Co4Zn3Ge3 (I4/mmm), (001) surface | RPBE | C adsorption energy (RPBE): 3.83 eV | CH3 adsorption energy (RPBE): 0.67 eV | DFT-RPBE adsorption energy of atomic carbon minus that of CH3: 3.15 eV
(110)-oriented monoclinic Pt4TlAs4P2 surface (Cc) | RPBE | C adsorption energy (RPBE): 3.39 eV | CH3 adsorption energy (RPBE): 0.00 eV | DFT-RPBE adsorption energy of atomic carbon minus that of CH3: 3.39 eV
(010)-oriented orthorhombic SmNi4Sb surface (Cmmm) | RPBE | C adsorption energy (RPBE): 1.45 eV | O adsorption energy (RPBE): -0.41 eV | carbon adsorption energy minus oxygen adsorption energy calculated with the RPBE functional: 1.86 eV
(001)-oriented tetragonal EuNi2Si2 surface (I4/mmm) | RPBE | C adsorption energy (RPBE): 2.65 eV | O adsorption energy (RPBE): -1.71 eV | carbon adsorption energy minus oxygen adsorption energy calculated with the RPBE functional: 4.36 eV